Simulation summary

Crystal & Space group & Case & Functional & Result \\
\hline
orthorhombic Ag₃Ru₄Te₈Cl₃ & No. 31 & - & r2SCAN & theoretical band gap 0.39 eV \\
monoclinic HfSe₃ (hafnium triselenide) & No. 11 & (001) surface plane, outermost layer 2 Se, subsurface Hf & r2SCAN+rVV10 & cleavage energy 21.3 meV/Å²; tensile surface stress averaged over directions 0.0 N/m \\
orthorhombic CaAg₃Zn₂ & No. 63 & - & r2SCAN & colour CIELAB (L*) 89; colour CIELAB (a*) -2; colour CIELAB (b*) 3; colour CIELAB (C*) 3 \\
monoclinic Ho₂CuB₄O₁₀ & No. 14 & 600 K & r2SCAN & frequency below which heat is carried in 100 nm grains (50%) 85 cm-1; frequency below which heat is carried in 100 nm grains (90%) 783 cm-1 \\
orthorhombic CaBi₂O₄ & No. 74 & - & HSE06 + spin-orbit coupling & undoped Seebeck coefficient (a, 900 K) 188 μV/K; undoped Seebeck coefficient (c, 900 K) -883 μV/K \\
orthorhombic SnGe₇O₁₆ & No. 47 & neutral O monovacancy (VO), O-rich chemical potentials & HSE06 & formation energy 4.23 eV \\
orthorhombic HgCdS₂ & No. 31 & electrons as charge carriers & HSE06 + spin-orbit coupling & Seebeck coefficient at 600 K (doping 1e+18 per cm³) -320 μV/K; Seebeck coefficient at 600 K (doping 1e+19 per cm³) -144 μV/K; Seebeck coefficient at 600 K (doping 1e+20 per cm³) -45 μV/K \\
monoclinic TiAs₂Te₆ & No. 12 & - & HSE06 & theoretical band gap with spin-orbit coupling 0.00 eV \\